{"formula": "FeNiSi2", "sg": "P21", "xc": "PET-OMat-S (machine-learned potential)", "cell volume [Å³]": 88.33, "number of formula units Z": 2, "volume per atom [Å³]": 11.04}
{"formula": "NaAlSiO4", "sg": "Pca21", "xc": "r2SCAN", "cell volume (56 atoms) [Å³]": 740.9}
{"formula": "Co2RhBr8", "sg": "C2/m", "xc": "r2SCAN+U+rVV10", "cell volume [Å³]": 605.0, "number of formula units Z": 2}
{"formula": "TlYGeSe3", "sg": "P21/m", "xc": "r2SCAN+rVV10", "cell volume (Z = 2) [Å³]": 344.9}
{"formula": "TaRuCoCu", "sg": "Pmmm", "xc": "AM05", "cell volume [Å³]": 51.48, "number of formula units Z": 1}
{"formula": "B1 yttrium monosulphide", "xc": "SOGGA11", "cell volume [Å³]": 167.1, "number of formula units Z": 4, "volume per atom [Å³]": 20.89}
{"formula": "KCd2InTe4", "sg": "I-42m", "xc": "r2SCANh", "cell volume [Å³]": 621.3, "number of atoms in the cell": 16}
{"formula": "LaHO2", "sg": "P21/m", "xc": "TPSS", "cell volume [Å³]": 108.0, "number of atoms in the cell": 8, "volume per atom [Å³]": 13.50}